Computed values

Ni2PtO4 (space group Cmmm), temperature: 300 / r2SCAN+U (remark: without scattering by spins) / phonon thermal conductivity κ_ph in the direction where it is highest, from the Boltzmann equation with r2SCAN+U at 300 K: 31.73 W/m·K / κ_l,avg (300 K, isotopically pure, BTE, r²SCAN+U): 18.46 W/m·K / BTE-calculated LTC along the a axis at 300 K using r2SCAN+U: 11.59 W/m·K / lattice contribution to the thermal conductivity along b at 300 K (Peierls–Boltzmann equation, r2SCAN with a Hubbard U correction): 11.20 W/m·K / c-axis lattice thermal conductivity at 300 K from the Boltzmann transport equation with r2SCAN+U: 31.73 W/m·K
monoclinic CsWOBr4 (space group C2, #5) / r2SCAN+U+rVV10 shifted to the HSE06 gap / n(0): 2.12 / optical permittivity ε_opt: 4.48 / RI at 589 nm: 2.30 / Δn(λ → ∞): 0.132 / birefringence value (Δn) at λ = 589 nm: 0.207 / photon energy at which the direct absorption coefficient reaches 1 μm⁻¹: 2.41 eV
tetragonal ordered Sc0.75Ga0.25N (space group I4/mmm, #139) / PBEsol / lowest Γ-point phonon frequency excluding acoustic modes (imaginary reported as negative): 92.65 cm-1
orthorhombic FeTeSe (space group Pmn21, #31) / r2SCAN / electric field gradient V_zz at Fe: 10.1 ×10²¹ V/m² / EFG asymmetry (Fe): 0.81 / electric field gradient V_zz at Te: 57.9 ×10²¹ V/m² / EFG asymmetry (Te): 0.05 / electric field gradient V_zz at Se: 31.3 ×10²¹ V/m² / EFG asymmetry (Se): 0.17
monoclinic Sr2CaUN4 (space group P2/m, #10) / HSE06 / theoretical E_gap: 1.88 eV
marcasite-type iron diphosphide, silicon substituting for phosphorus (SiP) / r2SCAN with HSE06 band edges / ZPL position for electron capture by a center of charge 0: 0.88 eV / structural relaxation energy after a defect of charge 0 captures an electron: 0.14 eV / ⟨ħω⟩ (e⁻ capture, initial q = 0): 52 meV / HR factor S, lower limit (e⁻ capture, charge state 0): 2.7 / classical energy barrier to non-radiative electron capture by the defect in charge state 0: 0.96 eV / PL peak position for radiative electron capture by the 0 charge state: 0.74 eV
tetragonal TiCu2Al (space group P4mm, #99) / MACE-MPA-0 (machine-learned potential) / elastic constant C44: 96.69 GPa / Poisson's ratio (Hill): 0.322 / longitudinal wave velocity of the polycrystalline aggregate: 5.704 km/s / shear sound speed (polycrystalline): 2.925 km/s / θ_D from elastic constants: 405.2 K
amorphous Ga39Zn39In22 oxide / r2SCAN+rVV10 (remark: a learned potential made the glass) / material density: 5.68 g cm⁻³
BaSrZn2 (space group P4/mmm), neutral Ba vacancy, 32-atom cell / r2SCAN / avg. 1NN radial relaxation around the defect (+ outward, − inward): -0.002 Å / largest displacement of a host atom: 0.237 Å
orthorhombic Ga2Al2PBi3 (space group Amm2, #38) / PET-OMat-S (machine-learned potential) (remark: without LO-TO splitting) / ω_max(Γ): 359 cm-1
tetragonal Hf2TiInC (space group P4/mmm, #123) / r2SCAN / electric field gradient V_zz at C: -0.50 ×10²¹ V/m² / EFG asymmetry (C): 0.00
norrishite (K0.5Li0.5MnSi2O6) / r2SCAN+U shifted to the HSE06 gap / photon energy at which the direct absorption coefficient reaches 1 μm⁻¹: 4.34 eV / theoretical absorption onset energy minus bandgap: 0.04 eV / photon energy at which the direct absorption coefficient reaches 10 μm⁻¹: 5.85 eV / linear absorption coefficient (direct transitions, 589 nm): 0.00 per μm / ideal solar cell efficiency for a 0.5 μm thick absorber with direct absorption only: 0.0 %
Mg3Sb2(0001)/TiO2(112) (I41/amd) junction / r2SCAN+rVV10 with HSE06 band edges / ΔE_v (Mg3Sb2 relative to TiO2): 3.77 eV / ΔE_c (Mg3Sb2 relative to TiO2): 0.700 eV
orthorhombic FrInO (space group Cmce, #64) / HSE06 / theoretical E_gap: 0.00 eV
orthorhombic LaScNi2 (space group Amm2, #38) / r2SCAN / resistivity × MFP, worst axis: 25.2 ×10⁻¹⁶ Ω m²
Au(001) deposited on CuAlO2(01−12) / r2SCAN+rVV10 (remark: this method failed a lab check: a work of adhesion's change between two substrates) / reversible work per unit area to separate the interface into two free surfaces: 1.00 J m⁻² / work of adhesion (limited to the metal's work of cohesion): 0.998 J m⁻² / equilibrium contact angle: 106 °